Simulation summary

Calculations on Al₂Ga₄Ca (#63) with r²SCAN yield an Im ε_inter at ħω = 0.5 eV of 22, an Im ε_inter at ħω = 0.75 eV of 11, an Im ε_inter at ħω = 1 eV of 16, an Im ε_inter at ħω = 1.25 eV of 36, an Im ε_inter at ħω = 1.5 eV of 29 and an Im ε_inter at ħω = 2 eV of 40.
Calculations on AuNbB (#63) with r²SCAN yield an Im ε_inter at ħω = 3 eV of 16 and an Im ε_inter at ħω = 5 eV of 8.9.
Calculations on Pd₂NiSc₄ (#166) with r²SCAN yield an Im ε_inter at ħω = 3 eV of 8.8 and an Im ε_inter at ħω = 5 eV of 7.5.
Calculations on Ni₂SrSi (#59) with r²SCAN yield an Im ε_inter at ħω = 0.5 eV of 7.1, an Im ε_inter at ħω = 0.75 eV of 12, an Im ε_inter at ħω = 1 eV of 23, an Im ε_inter at ħω = 1.25 eV of 29, an Im ε_inter at ħω = 1.5 eV of 18 and an Im ε_inter at ħω = 2 eV of 15.
With r²SCAN, we obtain for Ga₇Cu₅Ca (#44) an Im ε_inter at ħω = 3 eV of 15 and an Im ε_inter at ħω = 5 eV of 6.7.
With r²SCAN, we obtain for CaRhAlSi2 (I-4m2) an Im ε_inter at ħω = 0.5 eV of 20, an Im ε_inter at ħω = 0.75 eV of 23, an Im ε_inter at ħω = 1 eV of 25, an Im ε_inter at ħω = 1.25 eV of 22, an Im ε_inter at ħω = 1.5 eV of 17 and an Im ε_inter at ħω = 2 eV of 21.
Calculations on ordered ScMg₀.₅Zn₀.₅Pd₂ (#166) with r²SCAN yield an Im ε_inter at ħω = 3 eV of 8.2 and an Im ε_inter at ħω = 5 eV of 8.6.
Calculations on ScY₂Si₂ (#127) with r²SCAN yield an Im ε_inter at ħω = 0.5 eV of 22, an Im ε_inter at ħω = 0.75 eV of 17, an Im ε_inter at ħω = 1 eV of 18, an Im ε_inter at ħω = 1.25 eV of 25, an Im ε_inter at ħω = 1.5 eV of 20 and an Im ε_inter at ħω = 2 eV of 17.